[DFT (LDA)] In2B2Al3As7 (R3m, no. 160), -2% (0001) biaxial strain: E_strained − E_unstrained = 8.501 meV/atom, half-trace of the in-plane stress tensor (compression negative) = -3.215 GPa
[MACE-MPA-0 (machine-learned potential)] MgZn2In2O6 (R3m), -2% biaxial strain in the (11-20) plane: E_strained − E_unstrained = 5.327 meV/atom, half-trace of the in-plane stress tensor (compression negative) = -3.166 GPa
[PET-OMat-S (machine-learned potential)] Ag2BiAsO6 (C2, no. 5), +2.4% [100] uniaxial strain: E_strained − E_unstrained = 2.949 meV/atom, σ (uniaxial, tension positive) = 2.766 GPa
[EAM (force field)] MoPt3Cu2 (P4/mmm, no. 123), -0.5% (001) biaxial strain: E_strained − E_unstrained = 0.266 meV/atom, half-trace of the in-plane stress tensor (compression negative) = -0.616 GPa